Formula & Symmetry & Functional & Result \\
\hline
Pb2ZrTiO6 & P4mm & r²SCAN & volume of the unit cell (10 atoms) 137.9 Å³ \\
tetragonal Ti$_2$Ag$_3$AuGa$_2$ & P4mm & r²SCAN & volume of the unit cell (Z = 1) 135.4 Å³ \\
monoclinic Cu$_2$Al$_2$S$_3$Se & C2 & PET-OMat-S (machine-learned potential) & volume of the unit cell 311.8 Å³; number of formula units Z 2 \\
tetragonal LuZrGe & P4/nmm & r²SCAN & volume of the unit cell 132.8 Å³; number of atoms in the cell 6 \\
Pb3ZnSTe3 & R3m & r²SCAN & volume of the unit cell (hexagonal axes, Z = 3) 712.4 Å³; volume per atom 29.68 Å³ \\
YScZr6Cu4 & Amm2 & MACE-MPA-0 (machine-learned potential) & volume of the unit cell (24 atoms) 483.9 Å³ \\
MnFe2Ni3 & P4/mmm & r²SCAN & volume of the unit cell 70.62 Å³; number of atoms in the cell 6 \\
Mn2Pd5Cu & I4/mmm & r²SCAN & volume of the unit cell (16 atoms) 230.9 Å³ \\